InSe(0001) (P63/mmc)/GdAlO3(110) heterostructure / r2SCAN+rVV10 with HSE06 band edges (remark: 4f levels left out) / VBO (InSe − GdAlO3) 1.79 eV / CBO (InSe − GdAlO3) -3.92 eV
KN3(100)/SnS(100) heterostructure / r2SCAN+rVV10 with HSE06 band edges / VBO (KN3 − SnS) -1.73 eV / CBO (KN3 − SnS) 2.56 eV
ZnSe(110)/WSe2(0001) heterostructure / r2SCAN+rVV10 with HSE06 band edges / VBO (ZnSe − WSe2) -0.975 eV / CBO (ZnSe − WSe2) -0.0489 eV
F-43m GaSb(110) on R-3c Ba3W2O9(01-12) / r2SCAN+rVV10 with HSE06 band edges / VBO (GaSb − Ba3W2O9) 3.89 eV / CBO (GaSb − Ba3W2O9) -0.417 eV